First-principles data

r2SCAN+rVV10 predicts that KInNbCl6 (space group P-31c) has a Nv at room temperature of 2.3e+20 per cm³, an E(VB) − E(VB−1) in the spin channel of the valence-band maximum of 0.00 eV and an energy spacing ΔE between the α- and β-spin valence-band tops of 1.29 eV.